TiSi2O6 (C222, No. 21) / DFT (PBEsol) / volume of the conventional unit cell 283.8 Å³ / number of atoms in the cell 18
Zn2Si (Fm-3m) / PET-OMat-S (machine-learned potential) / volume of the conventional unit cell 206.3 Å³ / number of atoms in the cell 12
Al6As5N (P31m, No. 157) / r2SCAN meta-GGA / volume of the conventional unit cell 241.6 Å³ / number of formula units Z 1 / volume per atom 20.14 Å³
Ru / DFT (PBEsol) / volume of the conventional unit cell (2 atoms) 26.62 Å³
Sn2Cu5 (R-3m, No. 166) / r2SCAN meta-GGA / volume of the conventional unit cell (hexagonal axes) 324.4 Å³ / number of formula units Z 3 / volume per atom 15.45 Å³
Sn2CGe (R3m, No. 160) / DFT (PBEsol) / volume of the conventional unit cell (hexagonal axes, 12 atoms) 261.6 Å³ / volume per atom 21.80 Å³
InBa2SbO6 (P4/mmm, No. 123) / PET-MAD-S 1.6 (machine-learned potential) / volume of the conventional unit cell 144.6 Å³ / number of formula units Z 1
HfZrC (P3m1) / HSE06 hybrid DFT / volume of the conventional unit cell (3 atoms) 50.76 Å³
ZnAgSc2 (Pmma, No. 51) / PET-OMat-S (machine-learned potential) / volume of the conventional unit cell 156.8 Å³ / number of formula units Z 2
Y2VPO8 (I-4m2) / LDA+U / volume of the conventional unit cell (Z = 2) 291.1 Å³
orthorhombic perovskite NbKO3 / r2SCAN meta-GGA / volume of the conventional unit cell 130.2 Å³ / number of atoms in the cell 10 / volume per atom 13.02 Å³
PbZnO3 (R32, No. 155) / r2SCAN meta-GGA / volume of the conventional unit cell (hexagonal axes) 370.1 Å³ / number of atoms in the cell 30 / volume per atom 12.34 Å³
RhMoNb2 (P4_2/mmc, No. 131) / r2SCAN meta-GGA / volume of the conventional unit cell (Z = 2) 131.1 Å³
ScB7N8 (Imm2, No. 44) / PBE+D3(BJ) / volume of the conventional unit cell 308.5 Å³ / number of atoms in the cell 32
NiLaC2 (Cmcm, No. 63) / r2SCAN meta-GGA / volume of the conventional unit cell 221.8 Å³ / number of atoms in the cell 16
Pb4MgTe4Se (C2/m, No. 12) / r2SCAN meta-GGA / volume of the conventional unit cell 640.2 Å³ / number of atoms in the cell 20
CoTi3Hf3Sb2 (P-62m, No. 189) / HSE06 hybrid DFT / volume of the conventional unit cell (Z = 1) 169.5 Å³
RuLaSr (Cmcm, No. 63) / r2SCAN meta-GGA / volume of the conventional unit cell 387.0 Å³ / number of atoms in the cell 12
ZrFe2BaO6 (R3, No. 146) / DFT (PBEsol) / volume of the conventional unit cell (hexagonal axes, Z = 3) 360.3 Å³
MnRb2Cl4 (I4/mmm, No. 139) / HSE06 hybrid DFT / volume of the conventional unit cell (14 atoms) 420.8 Å³ / volume per atom 30.06 Å³
NaCuSe2 (P21/c) / r²SCANh / volume of the conventional unit cell 345.1 Å³ / number of formula units Z 4
TlSe-type TlInS2 (I4/mcm) / r²SCAN+rVV10 / volume of the conventional unit cell 405.3 Å³ / number of formula units Z 4
Pt6Al3In5Si (R3) / MACE-MPA-0 (machine-learned potential) / volume of the conventional unit cell (hexagonal axes, Z = 3) 840.2 Å³
In2Si2O7 (C2/m, No. 12) / PBE+D3(BJ) / volume of the conventional unit cell (22 atoms) 270.4 Å³